First-principles data

r2SCAN+rVV10 gives fcc Pt(111) on top of trigonal Ti3O(0001) a work of separation (WoS) of 6.52 J m-2, a closest atomic contact across the interface of 2.39 angstrom and a ΔΦ (film relative to the substrate) of 1.10 eV. r2SCAN+rVV10 predicts that tetragonal XeF2(110) on top of tetragonal CdZnTe2(100) [zincblende (110)] has a work of separation (WoS) of 0.20 J m-2, a closest atomic contact across the interface of 2.46 angstrom and a potential step due to the interface dipole of -0.46 eV. r2SCAN+rVV10 gives orthorhombic Ca2SiO4(010) on top of rhombohedral MgPdF6(01-12) a work of separation (WoS) of 1.27 J m-2, a closest atomic contact across the interface of 2.02 angstrom and a potential step due to the interface dipole of -2.55 eV. r2SCAN+rVV10 gives tetragonal HfSiS(001) on top of rhombohedral LiPb(10-11) a work of separation (WoS) of 0.957 J m-2, a closest atomic contact across the interface of 2.59 angstrom and a ΔΦ (film relative to the substrate) of 1.90 eV. r2SCAN+rVV10 predicts that rhombohedral Ga2O3(0001) on top of antifluorite Mg2Si(111) has a work of separation (WoS) of 1.76 J m-2, a closest atomic contact across the interface of 1.98 angstrom and a potential step due to the interface dipole of 0.70 eV. r2SCAN+rVV10 gives cubic SrMg(100) on top of cubic TiN(100), lattice match 2 a work of separation (WoS) of 1.29 J m-2, a closest atomic contact across the interface of 2.07 angstrom and a ΔΦ (film relative to the substrate) of 0.590 eV. r2SCAN+rVV10 gives cubic Mg2Sn(110) on top of tetragonal ZnF2(110) a work of separation (WoS) of 1.41 J m-2, a closest atomic contact across the interface of 2.04 angstrom and a potential step due to the interface dipole of -0.34 eV. r2SCAN+rVV10 gives cubic antiperovskite Ca3PN(110) on top of tetragonal Na2HgO2(110) a work of separation (WoS) of 0.856 J m-2, a closest atomic contact across the interface of 2.27 angstrom and a potential step due to the interface dipole of -0.657 eV. r2SCAN+rVV10 predicts that tetragonal ThOSe(001) on top of cubic SrTiO3(100) has a work of separation (WoS) of 0.605 J m-2, a closest atomic contact across the interface of 2.84 angstrom and a potential step due to the interface dipole of -0.778 eV. r2SCAN+rVV10 predicts that rhombohedral KHoS2(10-14) on top of tetragonal CdZnTe2(112) [zincblende (110)] has a work of separation (WoS) of 0.42 J m-2, a closest atomic contact across the interface of 2.59 angstrom and a potential step due to the interface dipole of -1.08 eV. r2SCAN+rVV10 predicts that rock-salt InTe(100) on top of hexagonal Tm(10-11) has a work of separation (WoS) of 2.44 J m-2, a closest atomic contact across the interface of 2.95 angstrom and a ΔΦ (film relative to the substrate) of 1.16 eV. r2SCAN+rVV10 predicts that cubic Ir(110) on top of monoclinic Ga2Se3(010) (remark: this method failed a lab check: work of separation) has a work of separation (WoS) of 2.52 J m-2. r2SCAN+rVV10 gives P6/mmm YCo5(0001) on P6/mmm LaCu2(0001) a work of separation (WoS) of 3.52 J m-2, a closest atomic contact across the interface of 2.33 angstrom and a ΔΦ (film relative to the substrate) of 0.08 eV. r2SCAN+rVV10 predicts that hexagonal MoSe2(0001) on top of rhombohedral MgB9N(0001) has a work of separation (WoS) of 0.490 J m-2, a closest atomic contact across the interface of 2.64 angstrom and a potential step due to the interface dipole of 0.122 eV. r2SCAN+rVV10 gives P63/mmc Re(0001) on R-3 ZnGeO3(0001) (remark: this method failed a lab check: work of separation) a work of separation (WoS) of 2.18 J m-2. r2SCAN+rVV10 predicts that Im-3m W(111) on Pnma Sb2S3(100) (remark: this method failed a lab check: work of separation) has a work of separation (WoS) of 2.78 J m-2. r2SCAN+rVV10 predicts that the interface between Mg(0001) and C(110) (diamond type) (remark: this method failed its lab check) has an interfacial cleavage energy of 3.10 J m-2, a work of adhesion (capped at twice the metal surface energy) of 1.33 J m-2 and a contact angle (CA) of 0 deg. r2SCAN+rVV10 predicts that body-centered tetragonal In(110) on top of hexagonal VB2(10-12), lattice match 4 has a work of separation (WoS) of 2.44 J m-2, a closest atomic contact across the interface of 2.63 angstrom and a ΔΦ (film relative to the substrate) of 0.278 eV. r2SCAN+rVV10 predicts that hexagonal V2AlC(0001) on top of α-SrTa2O6(100) (remark: this method failed a lab check: work of separation) has a work of separation (WoS) of 1.90 J m-2. r2SCAN+rVV10 gives the interface between CuZn(110) and FeB-type TiSi(001) an interfacial cleavage energy of 2.76 J m-2, a work of adhesion (capped at twice the metal surface energy) of 2.76 J m-2, a contact angle (CA) of 45 deg and a film–substrate separation of 1.66 angstrom. r2SCAN+rVV10 gives Pnma LaGaO3(100) on Fm-3m AgCl(110) a work of separation (WoS) of 1.21 J m-2, a closest atomic contact across the interface of 2.15 angstrom and a potential step due to the interface dipole of 0.250 eV. r2SCAN+rVV10 predicts that fcc Ag(111) on top of cubic DyH2(111) has a work of separation (WoS) of 1.59 J m-2, a closest atomic contact across the interface of 2.16 angstrom and a ΔΦ (film relative to the substrate) of 1.54 eV. r2SCAN+rVV10 gives orthorhombic LiC(112) on top of orthorhombic InSbS3(001) a work of separation (WoS) of 0.24 J m-2, a closest atomic contact across the interface of 2.44 angstrom and a potential step due to the interface dipole of -0.51 eV. r2SCAN+rVV10 predicts that Cmce P(010) on P21/c LaTaO4(100) has a work of separation (WoS) of 0.46 J m-2, a closest atomic contact across the interface of 2.90 angstrom and a potential step due to the interface dipole of 0.05 eV. r2SCAN+rVV10 predicts that hexagonal Ti2AlC(0001) on top of cubic InP(111)B (remark: this method failed a lab check: work of separation) has a work of separation (WoS) of 3.92 J m-2. r2SCAN+rVV10 predicts that P4/mmm MnIr(112) on Im-3m Mo(110) has a work of separation (WoS) of 4.58 J m-2, a closest atomic contact across the interface of 2.42 angstrom and a ΔΦ (film relative to the substrate) of -0.382 eV. r2SCAN+rVV10 predicts that F-43m AlP(110) on P-3m1 HfS2(0001) has a work of separation (WoS) of 0.220 J m-2, a closest atomic contact across the interface of 3.29 angstrom and a potential step due to the interface dipole of -0.0399 eV. r2SCAN+rVV10 predicts that Fm-3m Al(100) on P63mc InN(10-10) (remark: this method failed a lab check: work of separation) has a work of separation (WoS) of 2.18 J m-2. r2SCAN+rVV10 gives P4/nmm PrOBr(001) on F-43m GaAs(100) a work of separation (WoS) of 0.375 J m-2, a closest atomic contact across the interface of 3.04 angstrom and a potential step due to the interface dipole of -0.372 eV. r2SCAN+rVV10 gives P6/mmm NbB2(10-11) on Fm-3m SnF3(110) (remark: this method failed a lab check: work of separation) a work of separation (WoS) of 1.05 J m-2. r2SCAN+rVV10 predicts that tetragonal Y2BiO2(103) on top of fcc Au(111) has a work of separation (WoS) of 1.33 J m-2, a closest atomic contact across the interface of 2.61 angstrom and a ΔΦ (film relative to the substrate) of -1.66 eV. r2SCAN+rVV10 predicts that the interface between Fe(110) and orthorhombic perovskite-type LaInO3(001) (remark: this method failed a lab check: a work of adhesion's change between two substrates) has an interfacial cleavage energy of 2.27 J m-2, a work of adhesion (capped at twice the metal surface energy) of 2.27 J m-2 and a contact angle (CA) of 102 deg.